DFT results

Calculations on K₃NaAu₂As₂ (Pm, #6) with r²SCAN+rVV10 yield a hull distance of 18 meV per atom, a cohesion energy of 2.78 eV atom⁻¹, a theoretical density of 5.22 g/cc and a formation energy E_f calculated with spin–orbit coupling (SOC) of -0.569 eV atom⁻¹.